CaNi2SiAs (I4mm), P_As center, site fraction 1/5 by DFT-HSE06 => substitutional energy -0.42 eV